First-principles data

formula, symmetry, method, isochoric specific heat capacity (298 K) [J/(g K)]
Cs3B6H12S4Br, "P63mc, #186", r2SCAN, 0.485
FeP4, C2221, r2SCAN, 0.554
TbBS3, "Pna21, #33", r2SCAN, 0.383
Y2Ag2SeS3, Cm, r2SCAN, 0.332
GaAlAsP, "R3m, #160", r2SCAN, 0.431
BaPd(PO4)2, "R-3, #148", r2SCAN, 0.459
MgZnSe2, Cm, r²SCAN+rVV10, 0.375
Sr3BiAs, "Pmmn, #59", r²SCAN+rVV10, 0.223
Nb3SBr7, "P3m1, #156", r²SCAN+rVV10, 0.294
AgGeF5, C2/c, r2SCAN, 0.521
Ba2NdAlO5, "P21, #4", r2SCAN, 0.350
Y2Mo3O12, Pba2, r2SCAN, 0.482
SmCrS3, "Pnma, #62", r2SCAN, 0.376
lead bromoiodide, "Pnma, #62", r²SCAN+rVV10, 0.178
SrAgO2, "C2/m, #12", r2SCAN, 0.379
calcium indium oxide, "Cmcm, #63", r2SCAN, 0.426